1. 4H-SiC in P63mc, H on C's site, site 2a at 0 0 0.19: HSE06 relaxation energy (hole capture at charge 0) 0.42 eV, mean phonon energy (hole capture at charge 0) 80 meV, lower bound on the Huang Rhys factor (hole capture at charge 0) 5.2, classical barrier to nonradiative capture (hole capture at charge 0) 1.48 eV, emission peak if radiative (hole capture at charge 0) 1.57 eV, emission width at 300 K (hole capture at charge 0) 0.45 eV
2. tetragonal CaB<sub>2</sub>C<sub>2</sub> in No. 140, antisite boron on the carbon sublattice: r2SCAN with HSE06 band edges (remark: further charges may be stable) relaxation energy (hole capture at charge -1) 0.12 eV, emission width at 300 K (hole capture at charge -1) 0.19 eV
3. rhombohedral Ba<sub>7</sub>Zr(BO<sub>3</sub>)<sub>6</sub> in No. 148, niobium incorporated on the zirconium sublattice: r2SCAN with HSE06 band edges (remark: further charges may be stable) relaxation energy (hole capture at charge 0) 1.16 eV, mean phonon energy (hole capture at charge 0) 85 meV, lower bound on the Huang Rhys factor (hole capture at charge 0) 13.7, emission peak if radiative (hole capture at charge 0) 2.07 eV, emission width at 300 K (hole capture at charge 0) 0.77 eV
4. tetragonal BaTiO3 in P4mm, Si on O's site, site 1b at 0.5 0.5 0.04: DD-RSH-CAM (remark: By its imaginary polar vibration the perfect crystal would distort at 0 K, and these numbers are for the undistorted form) relaxation energy (hole capture at charge +3) 1.66 eV, mean phonon energy (hole capture at charge +3) 54 meV, emission width at 300 K (hole capture at charge +3) 0.80 eV